Simulation summary

r²SCAN+rVV10 run on melt-quenched amorphous ZrO2-HfO2-La2O3-MgO (29.9 mol% HfO2, 14.9 mol% La2O3 and 13.8 mol% MgO, balance ZrO2) (remark: a learned potential made the glass) finished: electronic dielectric constant = 4.30, static dielectric constant = 22.7
r²SCAN+rVV10 run on orthorhombic AgInSnS4 (121) surface in No. 74 finished: surface energy = 0.59 J/m²
r²SCAN+rVV10 run on hexagonal Ba2AgAuSb2 in No. 187 finished: formation energy = -0.99 eV per atom
r2SCAN run on monoclinic LaDy3S6 in No. 11, T/K = 600 finished: cubic forces at classical thermal displacements percent of harmonic = 24, four phonon percent of heat carrying phonons scattering = 8, tunnelling percent of conductivity = 15
r²SCAN+rVV10 run on rhombohedral Y2SbTe in No. 166 finished: shear modulus = 38.6 GPa, Young's modulus = 96.8 GPa, Poisson ratio = 0.25, density = 6.05 g/cm³, hydrostatic bulk modulus = 65.7 GPa, universal anisotropy index = 1.6
r²SCAN+rVV10 run on orthorhombic MgB2C2 (100) surface in No. 58 finished: surface ionization energy = 2.66 eV
r²SCAN+rVV10 run on orthorhombic Cs5OBrCl2 in No. 71 finished: field gradient Vzz (O) = -2.75 ×10²¹ V/m², field gradient's asymmetry (O) = 0.01, quadrupole coupling size (O) = 1.70 MHz, highest NQR line (O) = 0.510 MHz, field gradient Vzz (Br) = 2.43 ×10²¹ V/m², field gradient's asymmetry (Br) = 0.21
PBEsol run on tetragonal MgTaPtAu in No. 119 finished: volume = 16.4 Å³ per atom
PBEsol run on monoclinic MgZn2C3N6 in No. 12 finished: hole mass (harmonic mean over directions) = 0.841 m_e, shear modulus (Hill average) = 29.89 GPa, Young's modulus (Hill average) = 82.55 GPa, highest zone-centre vibration of the computed cell = 2072 cm⁻¹, energy of mixing from MgCN2 and ZnCN2 in the R-3m structure = 1.244 meV/atom, Poisson's ratio (Hill average) = 0.381
r2SCAN run on orthorhombic V2CuS4 in No. 44, at 10 gigapascals finished: lowest optical phonon at the zone centre (negative if imaginary) = -53.58 cm⁻¹
r²SCAN+rVV10 with HSE06 band edges run on MoSeS in P-3m1, Nb on Mo's site (remark: further charges may be stable) finished: transition level above valence band (0/-1) = 0.09 eV, transition level below conduction band (0/-1) = 1.17 eV
r2SCAN run on LaCr2Fe2Al8 in Fmmm finished: density = 4.54 g/cm³, energy above competing phases = 34 meV/atom, cohesive energy = 4.06 eV/atom, states at Fermi level = 0.32 per eV per atom
HSE06 run on VGaO3 in No. 15, random alloy finished: calculated band gap = 2.58 eV
HSE06 + SOC run on LaAg2BiS4 in P2/m, electrons finished: Seebeck coefficient at 600 K (doping 1e+18 per cm³) = -560 μV/K, Seebeck coefficient at 600 K (doping 1e+19 per cm³) = -364 μV/K, Seebeck coefficient at 600 K (doping 1e+20 per cm³) = -182 μV/K, Seebeck coefficient at 600 K (doping 1e+21 per cm³) = -47 μV/K
r²SCAN+rVV10 run on Tl (0001) on top of NiGe (011) finished: work of separation = 1.30 J/m², work of adhesion (at most twice the metal's surface energy) = 0.94 J/m², contact angle = 0 degrees, spacing = 1.99 Å
r²SCAN shifted to the HSE06 gap run on triclinic PbAsF5 in No. 1 finished: onset of direct absorption at 1 per μm = 5.98 eV, calculated onset above band gap = 0.27 eV, onset of direct absorption at 10 per μm = 6.53 eV, direct absorption at 589 nm = 0.00 per μm, efficiency of an ideal solar cell 0.5 μm thick by direct absorption = 0.0 %
r²SCAN+rVV10 run on RuO2 (100) on NbO (100) finished: work of separation = 4.67 J/m², shortest distance across = 1.94 Å, contact potential = 2.46 eV
r²SCAN+U run on triclinic MnSb4O12 in No. 1 finished: hole mass (at 16° from a) = 5.1 m_e, hole mass (at 16° from the normal to the ac plane) = 6.3 m_e, hole mass (at 3° from c) = 33 m_e
AM05 run on HfTiO4 in P2/c finished: calculated smallest direct gap = 2.881 eV
r²SCAN+U+rVV10 run on O1-NiO2, T/K = 300 finished: cubic forces at classical thermal displacements percent of harmonic = 12, four phonon percent of heat carrying phonons scattering = 3, tunnelling percent of conductivity = 0.00
r2SCAN run on tetragonal PrGdV2O8 in No. 119 finished: electron effective mass = 1.20 electron masses
r²SCAN + SOC run on orthorhombic Y3InS6 in No. 58 finished: valence spin splitting = 0.00 meV, valence spin splitting coefficient α = 0.00 eV Å, conduction spin splitting = 0.00 meV, conduction spin splitting coefficient α = 0.00 eV Å
r2SCAN run on rhombohedral BaLa2Ru in No. 160 finished: resistivity times mean free path along worst axis = 76.4 ×10⁻¹⁶ Ω m²
r²SCAN+rVV10 run on triclinic Cu(AsF6)2 in No. 2 finished: formation energy = -2.21 eV per atom
r²SCAN+rVV10 run on rhombohedral Sr3Bi2 in No. 148 finished: mean phonon frequency = 85 cm-1, Debye temperature of the mean phonon frequency = 163 K, widest phonon gap = 0 cm-1, zero point energy = 15.8 meV/atom, isochoric specific heat at 298 K = 0.180 J/(g K)
PET-MAD-S 1.6 (machine-learned potential) run on orthorhombic Sc4N2Te3 in No. 62 finished: volume = 22.7 Å³ per atom
r²SCAN+rVV10 run on Bi3SbTe6 in R3m (remark: without LO-TO splitting) finished: highest zone-center phonon = 163 cm⁻¹
r2SCAN run on monoclinic TlAgMoO4 in No. 11 finished: energy above hull = 50 meV/atom, cohesive energy = 4.58 eV/atom, density = 5.91 g/cm³, formation energy with spin-orbit coupling = -1.419 eV/atom
r2SCAN run on orthorhombic Ba3Y2WO9 in No. 71 finished: hole mass (along b) = 0.27 m_e
PET-OMat-S (machine-learned potential) run on tetragonal La2Pt5Si2 in No. 123 finished: lowest optical phonon at the zone centre (negative if imaginary) = 54.86 cm⁻¹
HSE06 run on K3Sr2WO6 in P-1 finished: sizes of the largest moments within atomic spheres (W) = 0.43 μB
PBEsol run on tetragonal TiNi4 (110) surface in No. 87, film thickness 11.9 Å finished: density of states within about 0.2 eV of the Fermi level = 1.186 states/eV per atom